Compound, Space group, Method, Remark, Alloy formation enthalpy from the Cc parent compounds Zn3SSe2 and Zn3STe2 [meV/atom]
Zn6S2TeSe3, "P1, No. 1", N12-SX, doubtful: it includes the strain energy of another functional's geometry, 9.336